Computed values

r²SCAN gives Nb3WMo6 [P21/m] a niobium 4d density of states at the Fermi energy per eV per niobium atom of 0.28, a tungsten 5d density of states at the Fermi energy per eV per tungsten atom of 0.26 and a molybdenum 4d density of states at the Fermi energy per eV per molybdenum atom of 0.41.
r2SCAN+rVV10 predicts that trigonal Bi₂Zn₂Sr [P3̄m1] has a strontium 4d density of states at the Fermi energy per eV per strontium atom of 0.012, a zinc 3d density of states at the Fermi energy per eV per zinc atom of 0.002, a bismuth 6s density of states at the Fermi energy per eV per bismuth atom of 0.003 and a bismuth 6p density of states at the Fermi energy per eV per bismuth atom of 0.090.
r2SCAN+rVV10 predicts that rhombohedral Ce₃LiNa₄Se₈ [R3̄m] has a cerium 5d density of states at the Fermi energy per eV per cerium atom of 0.007, a cerium 4f density of states at the Fermi energy per eV per cerium atom of 4.74 and a selenium 4p density of states at the Fermi energy per eV per selenium atom of 0.005.
r²SCAN predicts that La2IrZn3Ga4 [P-4m2] has a lanthanum 5d density of states at the Fermi energy per eV per lanthanum atom of 0.81, a lanthanum 4f density of states at the Fermi energy per eV per lanthanum atom of 0.099, an iridium 5d density of states at the Fermi energy per eV per iridium atom of 0.93, a zinc 3d density of states at the Fermi energy per eV per zinc atom of 0.017, a gallium 4s density of states at the Fermi energy per eV per gallium atom of 0.046 and a gallium 4p density of states at the Fermi energy per eV per gallium atom of 0.37.
r²SCAN predicts that cubic PdCo₂ [Fd3̄m] has a cobalt 3d density of states at the Fermi energy per eV per cobalt atom of 0.69 and a palladium 4d density of states at the Fermi energy per eV per palladium atom of 0.38.
r²SCAN predicts that hexagonal GaAuTi₄N₂ [P6̄m2] has a titanium 3d density of states at the Fermi energy per eV per titanium atom of 0.86, a gold 5d density of states at the Fermi energy per eV per gold atom of 0.16, a gallium 4s density of states at the Fermi energy per eV per gallium atom of 0.009, a gallium 4p density of states at the Fermi energy per eV per gallium atom of 0.14 and a nitrogen 2p density of states at the Fermi energy per eV per nitrogen atom of 0.037.
r²SCAN gives orthorhombic YSi [Pnma] an yttrium 4d density of states at the Fermi energy per eV per yttrium atom of 0.68 and a silicon 3p density of states at the Fermi energy per eV per silicon atom of 0.15.
r²SCAN gives trigonal AgRhMg [P3m1] a rhodium 4d density of states at the Fermi energy per eV per rhodium atom of 0.86 and a silver 4d density of states at the Fermi energy per eV per silver atom of 0.077.
r²SCAN gives tetragonal InCo₂MnC [P4/mmm] a manganese 3d density of states at the Fermi energy per eV per manganese atom of 0.49, a cobalt 3d density of states at the Fermi energy per eV per cobalt atom of 0.53, an indium 5s density of states at the Fermi energy per eV per indium atom of 0.035, an indium 5p density of states at the Fermi energy per eV per indium atom of 0.13 and a carbon 2p density of states at the Fermi energy per eV per carbon atom of 0.089.
r2SCAN+rVV10 gives Y4IrTe2S [P2/m] an yttrium 4d density of states at the Fermi energy per eV per yttrium atom of 0.82, an iridium 5d density of states at the Fermi energy per eV per iridium atom of 0.18, a tellurium 5s density of states at the Fermi energy per eV per tellurium atom of 0.012, a tellurium 5p density of states at the Fermi energy per eV per tellurium atom of 0.12 and a sulfur 3p density of states at the Fermi energy per eV per sulfur atom of 0.068.
r²SCAN gives tetragonal Mn₂TbSi₂ [I4/mmm] a terbium 5d density of states at the Fermi energy per eV per terbium atom of 0.51, a manganese 3d density of states at the Fermi energy per eV per manganese atom of 0.96 and a silicon 3p density of states at the Fermi energy per eV per silicon atom of 0.17.
r²SCAN predicts that monoclinic GaCoSc₄ [C2/c] has a scandium 3d density of states at the Fermi energy per eV per scandium atom of 0.68, a cobalt 3d density of states at the Fermi energy per eV per cobalt atom of 0.25, a gallium 4s density of states at the Fermi energy per eV per gallium atom of 0.018 and a gallium 4p density of states at the Fermi energy per eV per gallium atom of 0.40.
r²SCAN predicts that La2CuAu4Al3 [P-4m2] has a lanthanum 5d density of states at the Fermi energy per eV per lanthanum atom of 0.87, a lanthanum 4f density of states at the Fermi energy per eV per lanthanum atom of 0.086, a copper 3d density of states at the Fermi energy per eV per copper atom of 0.11, a gold 5d density of states at the Fermi energy per eV per gold atom of 0.092 and an aluminum 3p density of states at the Fermi energy per eV per aluminum atom of 0.54.
r²SCAN gives tetragonal Zn₄AgPt₃Ca₂ [P4̄m2] a calcium 3d density of states at the Fermi energy per eV per calcium atom of 0.30, a platinum 5d density of states at the Fermi energy per eV per platinum atom of 0.17, a silver 4d density of states at the Fermi energy per eV per silver atom of 0.048 and a zinc 3d density of states at the Fermi energy per eV per zinc atom of 0.009.
r²SCAN gives La4Ga3 [R-3m] a lanthanum 5d density of states at the Fermi energy per eV per lanthanum atom of 1.13, a lanthanum 4f density of states at the Fermi energy per eV per lanthanum atom of 0.13, a gallium 4s density of states at the Fermi energy per eV per gallium atom of 0.027 and a gallium 4p density of states at the Fermi energy per eV per gallium atom of 0.78.
r²SCAN gives trigonal Sc₂LaS₃ [P3̄m1] a lanthanum 5d density of states at the Fermi energy per eV per lanthanum atom of 0.73, a lanthanum 4f density of states at the Fermi energy per eV per lanthanum atom of 0.20, a scandium 3d density of states at the Fermi energy per eV per scandium atom of 0.97 and a sulfur 3p density of states at the Fermi energy per eV per sulfur atom of 0.064.